Computed values

When Pd2RhSn (space group P4/mmm) is calculated with r²SCAN, the 450 nm reflectance is 59 %, the 550 nm reflectance is 59 %, the 633 nm reflectance is 61 % and the 650 nm reflectance is 61 %. When Y3PdIn3Si2 (space group P-62m) is calculated with r²SCAN, the 450 nm reflectance is 57 %, the 550 nm reflectance is 46 %, the 633 nm reflectance is 52 % and the 650 nm reflectance is 52 %. We ran r²SCAN on Mg2Ag7Zn2 (space group Imm2) and found that its 450 nm reflectance is 72 %, its 550 nm reflectance is 81 %, its 633 nm reflectance is 88 % and its 650 nm reflectance is 88 %. When Sc5Al2 (space group R-3m) is calculated with r²SCAN, the 450 nm reflectance is 52 %, the 550 nm reflectance is 55 %, the 633 nm reflectance is 55 % and the 650 nm reflectance is 53 %. We ran r²SCAN on W3Ni3C (space group Fd-3m) and found that its 450 nm reflectance is 55 %, its 550 nm reflectance is 60 %, its 633 nm reflectance is 65 % and its 650 nm reflectance is 66 %. We ran r²SCAN on Ni2RuPtAl4 (space group R-3m) and found that its 450 nm reflectance is 39 %, its 550 nm reflectance is 49 %, its 633 nm reflectance is 59 % and its 650 nm reflectance is 61 %. When V4CP2N (space group P-3m1) is calculated with r²SCAN, the 450 nm reflectance is 50 %, the 550 nm reflectance is 55 %, the 633 nm reflectance is 53 % and the 650 nm reflectance is 54 %. We ran r²SCAN on Mg3CoAl3Si2 (space group P-62m) and found that its 450 nm reflectance is 63 %, its 550 nm reflectance is 62 %, its 633 nm reflectance is 60 % and its 650 nm reflectance is 60 %. We ran r²SCAN on BaPtSn2 (space group R-3m) and found that its 450 nm reflectance is 37 %, its 550 nm reflectance is 37 %, its 633 nm reflectance is 41 % and its 650 nm reflectance is 41 %. We ran r²SCAN on Ag2Ru2O7 (space group Fd-3m) and found that its 450 nm reflectance is 32 %, its 550 nm reflectance is 47 %, its 633 nm reflectance is 47 % and its 650 nm reflectance is 47 %. We ran r²SCAN on Ca2NiIr3As4 (space group P-4m2) and found that its 450 nm reflectance is 39 %, its 550 nm reflectance is 44 %, its 633 nm reflectance is 52 % and its 650 nm reflectance is 53 %. When NbNi12Si3 (space group P4/mmm) is calculated with r²SCAN, the 450 nm reflectance is 57 %, the 550 nm reflectance is 63 %, the 633 nm reflectance is 67 % and the 650 nm reflectance is 67 %.